Computed values

crystal	symmetry	case	method	remark	result
ZrNi2Si2	I4/mmm	-	r2SCAN	without LO-TO splitting	highest-frequency Γ mode without LO–TO splitting 491 1/cm
LiYCoF₆	P4₂nm	-	r²SCAN+U	-	distance to the convex hull 82 meV per atom; theoretical density 3.90 g cm⁻³
dibarium trisilicate (Ba₂Si₃O₈)	P2₁	As substituting for Si (As_Si), Wyckoff position 2a (0.15, 0.02, 0.39)	HSE06	-	E(+/−) - E_VBM 3.67 eV; E_CBM - E(+/−) 2.61 eV
Rb₂U₃RuO₁₂	R3̄m	-	HSE06	-	theoretical minimum vertical gap between the valence and conduction bands 1.91 eV
rhombohedral SmSI (0001)/orthorhombic In₄Te₃ (100) heterojunction	-	-	r²SCAN+rVV10 with HSE06 band edges	4f levels left out	VBO (film − the substrate) -2.59 eV; CBO (film − the substrate) 0.120 eV
Ca₂Y₄Pt₅Au	I4/mmm	-	r2SCAN	-	theoretical density 10.34 g cm⁻³; mean nearest-neighbour distance 2.978 Å; lattice constant a 4.943 Å; lattice parameter c 21.15 Å; mean bond length at the Au site for 13-fold coordination 3.213 Å; mean bond length at the Pt site for 13-fold coordination 3.200 Å
Sc₂MgHfP₄	P2/m	-	r2SCAN	-	real part of the relative permittivity at 633 nm 9.8; dielectric loss factor ε″ at 633 nm wavelength 14
Ca₅PaN₅	C2/m	-	r2SCAN	-	DOS at EF with SOC 0.04 per eV per atom
MgZn₂MoN₄	I4̄2m	-	r2SCAN	-	shear modulus G 65.0 GPa; Young's modulus 170 GPa; Poisson's coefficient ν 0.31; theoretical density 5.18 g cm⁻³; hydrostatic bulk modulus 150 GPa; universal anisotropy factor AU 0.70
Na₆Au₂Ga	R3̄m	-	r2SCAN	-	resistivity–mean free path product along the worst axis 21.6 ×10⁻¹⁶ Ω m²
ZrScInAl	I4/mmm	-	WC	-	density of states within about 0.2 eV of the Fermi energy 0.864 states/eV per atom
ordered In₀.₅Ga₀.₅MoO₄	P3̄m1	-	r²SCAN+U	-	ΔEf -1.84 eV/atom